Simulation summary

Crystal & Symmetry & Functional & Result \\
\hline
MnGaGe & P4/nmm & r²SCAN & cell volume (6 atoms) 97.32 Å³ \\
Ti$_{2}$V$_{3}$Cu & R-3m & HSE06 & cell volume (hexagonal axes, Z = 3) 255.5 Å³; volume per atom 14.20 Å³ \\
Ca$_{3}$Al$_{3}$NbSi$_{2}$O$_{14}$ & P321 & HSE06 & cell volume 273.5 Å³; number of atoms in the cell 23 \\
Ta3NbO8 & P2/m & LDA & cell volume 136.9 Å³; number of atoms in the cell 12; volume per atom 11.41 Å³ \\
8H-ZnS & P63mc & r²SCAN & cell volume (Z = 8) 312.8 Å³ \\
Nd$_{2}$Fe$_{15}$Co$_{2}$ & R-3m & r²SCAN & cell volume (hexagonal axes, Z = 3) 801.4 Å³ \\
Zr$_{2}$NO & R-3m & SevenNet-0 (machine-learned potential) & cell volume (hexagonal axes) 147.3 Å³; number of atoms in the cell 12; volume per atom 12.27 Å³ \\
Na$_{3}$LaU$_{2}$N$_{6}$ & C2/m & r²SCAN & cell volume 375.1 Å³; number of atoms in the cell 24 \\
Ti2Ir3Ru3 & P-3m1 & r²SCAN & cell volume 227.7 Å³; number of atoms in the cell 16 \\
CsAlTe$_{2}$ & C2/c & r2SCAN+rVV10 & cell volume (16 atoms) 640.0 Å³ \\
NaTlTeBr6 & P-31c & r2SCAN+rVV10 & cell volume (Z = 2) 628.9 Å³; volume per atom 34.94 Å³ \\
ScAlN$_{2}$ & C2/m & LDA & cell volume 153.2 Å³; number of formula units Z 4 \\
Cs$_{2}$PuBr$_{4}$F$_{2}$ & P-1 & r2SCAN+U & cell volume 304.8 Å³; number of formula units Z 1 \\
Sc$_{2}$Pd$_{6}$B & Fm-3m & SevenNet-0 (machine-learned potential) & cell volume 552.0 Å³; number of atoms in the cell 36 \\
WC-type NbN & P-6m2 & LAK & cell volume 22.30 Å³; number of atoms in the cell 2 \\
Ru$_{2}$CuAg & P2/m & PET-OMAD-S (machine-learned potential) & cell volume 54.95 Å³; number of atoms in the cell 4; volume per atom 13.74 Å³ \\
TiSiO4 & I-4 & PBEsol & cell volume 245.5 Å³; number of atoms in the cell 12 \\
BaCaTe$_{4}$ & P4/nbm & PET-MAD-S 1.6 (machine-learned potential) & cell volume (12 atoms) 423.7 Å³ \\
Zr$_{3}$Te$_{4}$S & R-3m & r²SCAN & cell volume (hexagonal axes, 24 atoms) 676.6 Å³; volume per atom 28.19 Å³ \\
Au & - & EAM (force field) & cell volume 67.92 Å³; number of atoms in the cell 4 \\
α-cristobalite SiO$_{2}$ & P4$_{1}$2$_{1}$2 & MACE-MPA-0 (machine-learned potential) & cell volume 186.1 Å³; number of atoms in the cell 12; volume per atom 15.51 Å³ \\
Be$_{3}$GePN$_{5}$ & P1 & r²SCAN & cell volume 83.40 Å³; number of atoms in the cell 10 \\
Pt$_{6}$Al$_{5}$In$_{3}$Si & R3 & MACE-MPA-0 (machine-learned potential) & cell volume (hexagonal axes) 785.1 Å³; number of formula units Z 3; volume per atom 17.45 Å³ \\
Hg4SSeTe2 & Amm2 & r2SCAN50 & cell volume 484.7 Å³; number of formula units Z 2 \\